Simulation summary

Na$_{3}$Mn$_{2}$HfS$_{6}$ (C2/m, no. 12) | r²SCAN | total magnetic moment per atom: 0.00 μB/atom
Fe$_{2}$Ni$_{7}$ (P$\bar{6}$2m, no. 189) | r²SCAN | Fe magnetic moment: 2.98 μB
Li2CuScO4 (I-4m2) | r²SCAN | m$_{e}$*: 0.66 m0
Cu$_{2}$HgSiTe$_{2}$Se$_{2}$ (C2, no. 5), mobile electrons | r2SCAN + spin-orbit coupling (remark: The undoped crystal's own electrons and holes change the coefficient by 10 μV/K or more up to 10¹⁸ per cm³ at 600 K and up to 10¹⁹ at 900 K, and the second set's often at heavier doping and lower temperature too. Those values hang on the gap, and on giving electrons and holes the same relaxation time. r2SCAN usually makes a gap too narrow. HSE06 gives these bands a gap of 0.76 eV) | thermopower at 600 K for a doping level of 1e+18 cm⁻³: -210 uV/K | thermopower at 600 K for a doping level of 1e+19 cm⁻³: -212 uV/K | thermopower at 600 K for a doping level of 1e+20 cm⁻³: -106 uV/K
Pd$_{2}$GaTe (P2$_{1}$/c, no. 14) | r²SCAN | maximum ρλ over the transport axes: 37.4 ×10⁻¹⁶ Ω m²
RbK2PuI8 (P-1) | r2SCAN+U | V$_{zz}$(Rb): 1.83 ×10²¹ V/m² | EFG asymmetry (Rb): 0.83 | magnitude of the Rb quadrupole coupling constant: 5.90 MHz | position of the highest-frequency peak in the rubidium NQR spectrum: 3.27 MHz | V$_{zz}$(K): -0.50 ×10²¹ V/m² | EFG asymmetry (K): 0.86
hilgardite-type Eu$_{2}$B$_{5}$O$_{9}$Cl | r²SCAN | barrier height for polarisation switching, upper bound: 175 meV atom⁻¹ | polar double-well depth (upper bound): 145 meV atom⁻¹ | intrinsic coercive field E$_{c}$ (upper bound): 116 MV/cm | E$_{nonpolar}$ − E$_{polar}$: 145 meV atom⁻¹
Ag$_{2}$Al (Cm, no. 8), point defect $\mathrm{V_{Ag}}^{0}$ (site 3 of 4), 36-atom cell | OFR2 | density of states within about 0.4 eV of the Fermi energy: 0.288 states/eV per atom
Ca$_{2}$GeO$_{4}$ (Fddd, no. 70) | r²SCAN | number of electrons in occupied 4s states per Ge atom: 0.5 | occupied Ge 4s band center relative to the valence band maximum: -5.96 eV | number of electrons in occupied 4p states per Ge atom: 1.0 | occupied Ge 4p band center relative to the valence band maximum: -3.24 eV | number of electrons in occupied 2p states per O atom: 5.2 | occupied O 2p band center relative to the valence band maximum: -1.59 eV
β-GdH$_{2}$(100) surface, terminated by a half layer of Gd over 2 H | r²SCAN | magnetic moment within the atomic spheres of the uppermost Gd atoms: 6.89 μB
SbS$_{2}$ (C2/m, no. 12) | r2SCAN+rVV10 shifted to the HSE06 gap | computed E$_{onset}$ − E$_{g}$: 0.05 eV | threshold energy for direct absorption of 10 per micrometer: 2.16 eV | α$_{direct}$ at λ = 589 nm: 8.4 per μm | maximum theoretical PV efficiency for a 0.5-micrometer-thick absorber (direct absorption only): 31.4 %
AuAsTe$_{4}$ (C2/m, no. 12) | r2SCAN+rVV10 (remark: metallic, and in good metals electrons carry most of the heat) | K/G: 2.99 | longitudinal sound velocity: 3.41 km s⁻¹ | S-wave velocity V$_{S}$: 1.64 km s⁻¹ | average elastic wave velocity v$_{m}$: 1.84 km s⁻¹ | Debye temperature T$_{D}$: 184 K | minimum lattice thermal conductivity: 0.42 W/(m K)
ZrNb$_{2}$C$_{3}$ (Immm, no. 71) | r²SCAN | computed bandgap energy: 0.00 eV
a-Co-Fe-Y (27 at.% Fe and 15 at.% Y, balance Co) | r²SCAN (remark: a learned potential made the glass) | material density: 7.371 g/cm^3 | per-atom formation energy: 0.023 eV atom⁻¹
orthorhombic perovskite SrHfO$_{3}$ (Pnma, no. 62), point defect $\mathrm{N_{O}}$, site 8d at 0.22 0.54 0.72 | HSE06 (remark: further charges may be stable) | (2+/3+) defect level above the top of the valence band: 1.28 eV | (2+/3+) defect level below the bottom of the conduction band: 4.58 eV | (0/2+) defect level above the top of the valence band: 1.87 eV | (0/2+) defect level below the bottom of the conduction band: 3.99 eV | (−/0) defect level above the top of the valence band: 2.20 eV | (−/0) defect level below the bottom of the conduction band: 3.66 eV
SrRu$_{2}$BGe$_{2}$ (P4/mmm, no. 123) | PET-OMAD-S (machine-learned potential) | Voigt–Reuss–Hill shear modulus: 92.77 GPa | Hill-averaged Young's modulus: 223.4 GPa | elastic stiffness constant C$_{11}$: 334.1 GPa | elastic stiffness constant C$_{12}$: 76.61 GPa | elastic stiffness constant C$_{13}$: 39.15 GPa | elastic stiffness constant C$_{33}$: 199.4 GPa
SrMgSi (Pnma, no. 62), point defect $\mathrm{H_{i}}$, in the growth that favours it most | r2SCAN with HSE06 band edges (remark: further charges may be stable) | E$_{form}$ (E$_{F}$ at midgap): 0.77 eV
Mg$_{2}$Pd$_{8}$Pt$_{3}$ (P$\bar{1}$, no. 2) | r²SCAN | avg. Bader charge (Mg): 1.63 e | avg. Bader charge (Pd): -0.24 e | avg. Bader charge (Pt): -0.43 e
Rh$_{8}$Al$_{5}$Ga$_{3}$ (P1, no. 1), P1 order with 58% unlike pairs | r²SCAN | unit cell dimension a: 6.781 Å | b-axis lattice constant: 6.787 Å | unit-cell parameter c: 6.791 Å | D$_{calc}$: 8.761 g/cm^3 | nearest-neighbor distance averaged over all atoms: 2.509 Å
amorphous Hf62Al24La14 oxide | r²SCAN (remark: a learned potential made the glass) | static dielectric constant: 19.042
In$_{3}$AlPN$_{3}$ (P3m1, no. 156) | PET-MAD-S 1.6 (machine-learned potential) | heat of formation: -0.31 eV atom⁻¹
RaSr(O$_{2}$)$_{2}$ (C2/m, no. 12) | r²SCAN | volume: 16.9 A^3/atom
CuScSnS$_{3}$ (P2$_{1}$/m, no. 11) | r²SCAN | computed dE_g^dir/d ln V: 0.43 eV | bulk modulus under hydrostatic loading: 48.9 GPa
Sb$_{3}$Te (R$\bar{3}$m, no. 166) | r2SCAN+rVV10 | G: 19.4 GPa | Young's modulus E: 52.6 GPa | Poisson's ratio (μ): 0.36 | D$_{calc}$: 6.85 g/cm^3 | bulk modulus under hydrostatic loading: 60.5 GPa | elastic anisotropy index Aᵁ: 5.9
Na6LaBi3 (R-3m) | HSE06 | total magnetic moment per atom: 0.00 μB/atom
BaZnO$_{2}$ (Cmcm, no. 63), p-type carriers | r2SCAN + spin-orbit coupling | thermopower at 600 K for a doping level of 1e+18 cm⁻³: 738 uV/K | thermopower at 600 K for a doping level of 1e+19 cm⁻³: 540 uV/K | thermopower at 600 K for a doping level of 1e+20 cm⁻³: 342 uV/K | thermopower at 600 K for a doping level of 1e+21 cm⁻³: 151 uV/K
TiTa$_{5}$W$_{4}$ (P4/mmm, no. 123) | r²SCAN | modulus of the Ti atomic spin moment with SO coupling: 0.75 μB
19H-SiC (P3m1, no. 156) | r²SCAN (remark: signs depend on the cell's orientation) | lattice-mediated part of the Pockels coefficient r$_{51}$: -0.25 pm/V | lattice-mediated part of the Pockels coefficient r$_{13}$: -0.28 pm/V | lattice-mediated part of the Pockels coefficient r$_{22}$: 0.05 pm/V
GaAl$_{3}$P$_{2}$Sb$_{2}$ (Cm, no. 8) | r²SCAN | m$_{e}$*: 0.23 m0
A-type Y$_{2}$O$_{3}$ (P$\bar{3}$m1, no. 164), point defect $\mathrm{W_{Y}}$, 1 in 18 | DD-RSH-CAM | computed energy separation between the highest filled and lowest empty states: 4.339 eV | net spin magnetic moment per cell: 3 μB | maximum site-projected spin moment: 1.623 μB
ZrAsSe (P4/nmm, no. 129) | r²SCAN | interband imaginary permittivity ε″ at 0.5 eV: 7.2 | interband imaginary permittivity ε″ at 0.75 eV: 6.3 | interband imaginary permittivity ε″ at 1 eV: 9.3 | interband imaginary permittivity ε″ at 1.25 eV: 11 | interband imaginary permittivity ε″ at 1.5 eV: 12 | interband imaginary permittivity ε″ at 2 eV: 11
CrTa$_{2}$S$_{6}$ (P$\bar{3}$1m, no. 162) | r²SCAN | D$_{calc}$: 5.81 g/cm^3 | energy relative to competing phases: 96 meV atom⁻¹ | cohesive energy E$_{c}$: 5.15 eV atom⁻¹ | N(E$_{F}$): 0.18 per eV per atom